Calculated properties

orthorhombic Ba<sub>2</sub>CsF<sub>5</sub> (space group No. 44) by DFT-r2SCAN → density 4.33 g/cm³, energy relative to the most stable decomposition products 57 meV per atom, E<sub>coh</sub> per atom 4.94 eV/atom
delafossite FeAgO<sub>2</sub> (space group No. 166) by r2SCAN+rVV10 → density 6.65 g/cm³, energy relative to the most stable decomposition products 1 meV per atom, E<sub>coh</sub> per atom 4.59 eV/atom [measured: density = 6.39 g/cm³ (delafossite, single crystal, Berman balance in toluene)]
hexagonal Sn<sub>2</sub>BeNb<sub>3</sub>Ta<sub>3</sub> (space group No. 189) by DFT-r2SCAN → density 10.91 g/cm³, energy relative to the most stable decomposition products 28 meV per atom, E<sub>coh</sub> per atom 6.07 eV/atom, Fermi-level density of states 0.38 per eV per atom
tetragonal FeLi<sub>2</sub>SiO<sub>4</sub> (space group No. 121) by r2SCAN+U → density 3.27 g/cm³, energy relative to the most stable decomposition products 14 meV per atom
orthorhombic TiFeGdO<sub>5</sub> (space group No. 55) by r2SCAN+U → density 6.03 g/cm³, energy relative to the most stable decomposition products 9 meV per atom
hexagonal PbB<sub>2</sub>O<sub>3</sub>F<sub>2</sub> (space group No. 185) by r2SCAN+rVV10 → density 6.39 g/cm³, energy relative to the most stable decomposition products -22 meV per atom, E<sub>coh</sub> per atom 5.89 eV/atom
orthorhombic Mn<sub>2</sub>Ca<sub>5</sub>O<sub>8</sub> (space group No. 71) by r2SCAN+U → density 3.64 g/cm³, energy relative to the most stable decomposition products 52 meV per atom
hexagonal WC by DFT-PBE → density 15.45 g/cm³, energy relative to the most stable decomposition products -123 meV per atom, E<sub>coh</sub> per atom 8.27 eV/atom, Fermi-level density of states 0.15 per eV per atom [measured: density = 15630 kg/m³ (hexagonal), cohesive energy = 376 kcal/mol]